compound, space group, method, energy above the ground-state hull [meV/atom], cohesive energy (E_coh) [eV per atom], calculated density [g/cm³], M_tot [μB per formula unit], SOC-corrected formation energy [eV per atom]
Gd3CmZr4O14, "R-3m, rhombohedral", r²SCAN, 14, 7.29, 7.30, 14, -3.720